First-principles data

At the PET-OMat-S (machine-learned potential) level, Sr2CaNAs [#123] shows a Voigt–Reuss–Hill shear modulus of 41.04 GPa, a Young's modulus (Voigt–Reuss–Hill average) of 97.51 GPa, a C11 of 113.3 GPa, a C12 of 12.73 GPa, a C13 of 25.32 GPa and a C33 of 116.3 GPa.
According to r2SCAN, Cr3Mn3P2 [#5] has a log-log slope of magnetic moment versus volume of 1.32 and a B of 74.6 GPa.